Computed values

r2SCAN predicts that Sc4Sb2AsTe (#10) has a distance between the nearest scandium and arsenic atoms of 2.79 angstrom, a distance between the nearest scandium and antimony atoms of 2.86 angstrom and a distance between the nearest scandium and tellurium atoms of 2.92 angstrom.

r2SCAN gives Hf3Mn3Ge2Si (#189) a distance between the nearest manganese and silicon atoms of 2.47 angstrom, a distance between the nearest manganese and germanium atoms of 2.60 angstrom and a distance between the nearest hafnium and silicon atoms of 2.74 angstrom.

r2SCAN predicts that ZrMoAl (#74) has a Mo–Mo nearest-neighbor distance of 2.63 angstrom, a distance between the nearest molybdenum and aluminum atoms of 2.67 angstrom and a distance between the nearest zirconium and aluminum atoms of 3.09 angstrom.

r2SCAN predicts that Y2MgZr (#123) has a distance between the nearest yttrium and zirconium atoms of 3.35 angstrom and a distance between the nearest yttrium and magnesium atoms of 3.39 angstrom.